First-principles data

F₃O₄PSn₃(112̄0) surface (No. 146), terminated by Sn over F, from the bulk band edges; DFT-HSE06; surface electron affinity: 2.00 eV
Rb-K-Zn-Sn compound RbKZnSn (No. 11), +3.6% (001) biaxial strain; MGGAC (remark: doubtful: the k-points may have missed a band edge, or a crossing of bands); calculated smallest direct gap: 0.936 eV
CsKCeF6 (P-31c); DFT-r2SCAN; mean Bader charge (Cs): 0.95 e; mean Bader charge (K): 0.91 e; mean Bader charge (Ce): 2.61 e; mean Bader charge (F): -0.74 e
ThNCl (thorium nitride chloride) (No. 129); DFT-r2SCAN; energy of formation: -2.44 eV/atom